Computed values

| formula | space group | system | method | remark | result |
|---|---|---|---|---|---|
| MgBe2Zn2S5 (magnesium beryllium zinc sulfide) | R3m | biaxial ε∥ = -1%, (10-10) plane | HSE06 hybrid DFT | - | atomic volume 17.9 Å3/atom |
| Cu2Sc2Ge4O13 | P21/m | - | r²SCAN+U | - | closest Ge–O contact distance 1.72 angstrom; closest Cu–O contact distance 1.93 angstrom; closest Sc–O contact distance 2.07 angstrom |
| Ba1 Ga2 O8 Si2 | C2/c | - | r²SCAN+D3 | - | unit-cell parameter a 13.455 angstrom; unit-cell edge length b 13.206 angstrom; lattice constant c 8.715 angstrom; angle β between lattice vectors a and c 100.88 ° |
| Ba6RhP2Br3 | C2/m | - | r²SCAN+rVV10 | - | formation enthalpy -1.61 eV/atom |
| SrAg2SiS4 | I222 | - | r2SCAN meta-GGA | signs depend on the cell's orientation | second-order nonlinear coefficient d14 2.81 pm/V |
| intermetallic Ti6AlSn | P4/mmm | - | SCAN | - | density of states within about 0.2 eV of the Fermi energy 1.070 states/eV per atom |
| intermetallic MnNi3Ga | C2/c | - | r2SCAN meta-GGA | - | bulk modulus 174 GPa |
| intermetallic Ba2RhZn3Sn4 | P-4m2 | - | r2SCAN meta-GGA | - | width of the photon-energy range with hyperbolic dispersion 0.00 eV; mean ε2 over 800–2500 nm (interband only, no Drude term) 33 |
| intermetallic EuZn | Pm-3m | - | r2SCAN meta-GGA | - | bulk modulus 37 GPa |
| InAl4N2As3 | R3m | - | r2SCAN meta-GGA | - | calculated energy band gap 0.00 eV |
| intermetallic CaPb3 | Pm-3m | valence-band holes | r²SCAN with spin–orbit coupling | The undoped crystal's own electrons and holes change the coefficient by 10 μV/K or more up to 10²⁰ per cm³ at 300 K, up to 10²¹ at 600 K and up to 10²¹ at 900 K, and the second set's often at heavier doping and lower temperature too. Those values, of which some even have their sign reversed, hang on the overlap, and on giving electrons and holes the same relaxation time. r2SCAN can close a real gap. HSE06 gives these bands no gap | peak τ-scaled power factor σS²/τ at room temperature 1.9 ×10¹⁰ W/(m K² s); peak τ-scaled power factor σS²/τ at 600 K 5.5 ×10¹⁰ W/(m K² s); peak τ-scaled power factor σS²/τ at 900 K 5.6 ×10¹⁰ W/(m K² s) |
| PbCl2-type calcium difluoride | - | interstitial hydrogen (H_i), Δμ at the growth limit of lowest defect ΔHf | r²SCAN with HSE06 band edges | - | defect formation energy at mid-gap 1.97 eV |